Simulation summary

1. hexagonal Ni2VGe (P6_3/mmc): PBEsol volume of the unit cell 97.52 Å³, number of atoms in the cell 8
2. W2Fe6SiGe3 (I4mm): r²SCAN volume of the conventional unit cell (24 atoms) 281.6 Å³, volume per atom 11.74 Å³